MACE-MPA-0 (machine-learned potential) run on SrNiCuSi (P63mc), +0.8% uniaxial strain along [11-20] finished: strain-induced change in total energy = 0.552 meV/atom, σ_uniaxial (tensile > 0) = 1.137 GPa
DFT-r2SCAN run on Ag5Pd4 (C2/m), +1.5% biaxial strain in the (001) plane, other dimensions held finished: near-Fermi-level density of states (DOS, window half-width ≈ 0.2 eV) = 0.315 states/eV per atom, strain-induced change in total energy = 6.410 meV/atom, avg. in-plane stress (+ = tension) = 4.106 GPa
DFT-r2SCAN run on PuNp2O6 (Immm) finished: n-type DOS effective mass = 9.9 m₀, effective DOS N_c (T = 300 K) = 7.8e+20 cm^-3, energy distance to the next-lowest conduction band with the same spin orientation = 0.00 eV, m_h = 40 m₀, hole DOS effective mass = 21 m₀, valence-band effective DOS at 300 K = 2.4e+21 cm^-3
DFT-r2SCAN run on IrRh3Al12 (Imm2) finished: computed electronic band gap = 0.00 eV
rVV10 run on AlB2N3 (P63/mcm), two-dimensional (2D) nanosheet, 2 layers finished: cleavage energy E_cl = 0.35 J/m^2
DFT-r2SCAN run on AlPd4Y5 (P4/mmm) finished: plasma frequency = 4.69 eV, square root of the mean-square Fermi velocity = 5.76 ×10⁵ m/s, ρ·λ = 13.8 ×10⁻¹⁶ Ω m², minimum plasma frequency = 3.66 eV, maximum plasma frequency = 5.13 eV, ρλ along the most favorable axis = 11.6 ×10⁻¹⁶ Ω m²
DFT-r2SCAN run on YSc4In5 (P4/mmm) finished: plasma frequency = 3.68 eV, square root of the mean-square Fermi velocity = 4.49 ×10⁵ m/s, ρ·λ = 18.7 ×10⁻¹⁶ Ω m², minimum plasma frequency = 3.09 eV, maximum plasma frequency = 3.94 eV, ρλ along the most favorable axis = 16.1 ×10⁻¹⁶ Ω m²
r2SCAN+U run on Ti6Mn2Sr7BaO24 (Amm2) finished: electron effective mass along [100] = 0.22 m₀, electron effective mass m_e* along the b direction = 2.8 m₀, electron effective mass along the c axis = 2.8 m₀